Calculated properties

With isotropic Eliashberg theory in r²SCAN, we obtain for Dy₂RhGa₃ (Cm) an isotropic Eliashberg Tc (r2SCAN, SOC-corrected where applicable) of 2.1 K.